{"formula": "AlIn2GaN4", "sg": "P-42m", "xc": "PBEsol", "cell volume (8 atoms) [Å³]": 104.3}
{"formula": "Hf₅Bi₄", "sg": "I4/m", "xc": "PET-OMAD-S (machine-learned potential)", "cell volume [Å³]": 458.9, "number of formula units Z": 2}
{"formula": "Ba₃LaIn₄", "sg": "P4/mmm", "xc": "r²SCAN", "cell volume [Å³]": 294.6, "number of formula units Z": 1}
{"formula": "CSi₃", "sg": "P4̄m2", "xc": "LDA", "unit cell volume (Z = 1) [Å³]": 57.93}
{"formula": "AlVC₂", "sg": "R3m", "xc": "PET-MAD-S 1.6+D3(BJ) (machine-learned potential)", "cell volume V (hexagonal axes) [Å³]": 139.7, "number of formula units Z": 3}
{"formula": "Pt₃ZnSb₂", "sg": "Cmcm", "xc": "r²SCAN", "volume of the conventional unit cell [Å³]": 465.4, "number of atoms in the cell": 24}
{"formula": "Cd₂OSe", "sg": "I4̄2d", "xc": "WC", "volume of the conventional unit cell (16 atoms) [Å³]": 341.6}
{"formula": "K2S3", "sg": "Cmc21", "xc": "r²SCAN", "cell volume [Å³]": 545.8, "number of formula units Z": 4, "volume per atom [Å³]": 27.29}
{"formula": "La₂Y₂In₂O", "sg": "I4/mmm", "xc": "PBEsol", "volume of the conventional unit cell (14 atoms) [Å³]": 369.0}
{"formula": "WPd₄", "sg": "I4/m", "xc": "r²SCAN", "volume of the unit cell [Å³]": 148.7, "number of formula units Z": 2}
{"formula": "AlPSSe₃", "sg": "P1", "xc": "PBEsol", "volume of the unit cell (Z = 1) [Å³]": 147.6}
{"formula": "CsRbCaCl4", "sg": "I4mm", "xc": "LDA", "cell volume (14 atoms) [Å³]": 438.3}
{"formula": "Mn5Co", "sg": "Pmmm", "xc": "MEAM (force field)", "volume of the conventional unit cell (Z = 1) [Å³]": 73.05}
{"formula": "Mg₃₀CoCrO₃₂", "sg": "P4/mmm", "xc": "r2SCAN+U", "volume of the unit cell [Å³]": 595.8, "number of atoms in the cell": 64}
{"formula": "1T-PdSe2", "sg": "P-3m1", "xc": "r2SCAN+rVV10", "volume of the unit cell (3 atoms) [Å³]": 59.64, "volume per atom [Å³]": 19.88}
{"formula": "Cs₂MgTe₂", "sg": "Ibam", "xc": "r²SCAN", "unit cell volume [Å³]": 912.0, "number of formula units Z": 4}
{"formula": "WMoGe₂Si₂", "sg": "C2/m", "xc": "PBEsol", "volume of the unit cell [Å³]": 169.4, "number of formula units Z": 2}
{"formula": "Li₅H₄F", "sg": "C2/m", "xc": "r²SCAN", "cell volume [Å³]": 161.1, "number of formula units Z": 2}
{"formula": "LiHf₂N₃", "sg": "Cmcm", "xc": "HSE06", "unit cell volume [Å³]": 323.3, "number of atoms in the cell": 24}
{"formula": "PbMgSe₂", "sg": "Pmc2₁", "xc": "PET-OMAD-S (machine-learned potential)", "unit-cell volume (8 atoms) [Å³]": 240.3}
{"formula": "ScAlGaN₃", "sg": "Cm", "xc": "PBEsol", "unit-cell volume (24 atoms) [Å³]": 287.1}
{"formula": "NaAg3Sc4S8", "sg": "R-3m", "xc": "HSEsol", "volume of the unit cell (hexagonal axes) [Å³]": 906.2, "number of atoms in the cell": 48}
{"formula": "Cu₂ZnSiS₃Te", "sg": "Cm", "xc": "PBEsol", "cell volume (Z = 2) [Å³]": 310.0, "volume per atom [Å³]": 19.38}
{"formula": "Si7Ge", "sg": "P-43m", "xc": "PBE", "volume of the conventional unit cell (8 atoms) [Å³]": 166.3}
{"formula": "Zr₅Mo", "sg": "C2/m", "xc": "PET-OMat-S (machine-learned potential)", "conventional cell volume (Z = 2) [Å³]": 262.1, "volume per atom [Å³]": 21.84}
{"formula": "Sc₂InPAs₂", "sg": "P6̄m2", "xc": "PBEsol", "unit-cell volume [Å³]": 157.6, "number of atoms in the cell": 6, "volume per atom [Å³]": 26.27}
{"formula": "TiWAu", "sg": "P3̄m1", "xc": "vdW-DF-cx", "unit cell volume [Å³]": 95.92, "number of atoms in the cell": 6, "volume per atom [Å³]": 15.99}
{"formula": "calcium carbodiimide", "sg": "R3̄m", "xc": "MACE-MPA-0 (machine-learned potential)", "unit cell volume (hexagonal axes) [Å³]": 180.7, "number of formula units Z": 3, "volume per atom [Å³]": 15.06}
{"formula": "In₅Al₃As₈", "sg": "R3m", "xc": "r²SCAN", "volume of the unit cell (hexagonal axes) [Å³]": 1262, "number of formula units Z": 3}
{"formula": "Hf2In2N", "sg": "R-3m", "xc": "AM05", "unit cell volume (hexagonal axes) [Å³]": 272.5, "number of formula units Z": 3, "volume per atom [Å³]": 18.16}
{"formula": "Ta₂Ti₃Ni", "sg": "R3̄m", "xc": "PBEsol", "unit cell volume (hexagonal axes) [Å³]": 282.9, "number of atoms in the cell": 18}
{"formula": "NdCo₃Si₂", "sg": "Imma", "xc": "PBE", "unit cell volume [Å³]": 338.4, "number of atoms in the cell": 24, "volume per atom [Å³]": 14.10}